Calculated properties

Crystal  Symmetry  Functional  Result
YMn2Ga4  I4/mmm  r²SCAN  volume of the unit cell 233.5 Å³; number of formula units Z 2; volume per atom 16.68 Å³
C5Sc2Ti3  #166  r²SCAN  volume of the unit cell (hexagonal axes, 30 atoms) 332.4 Å³
GeW  #198  MACE-MPA-0 (machine-learned potential)  volume of the unit cell (Z = 4) 124.6 Å³
CuK4O2STl  #123  MS-B86bl  volume of the unit cell 259.3 Å³; number of atoms in the cell 9; volume per atom 28.81 Å³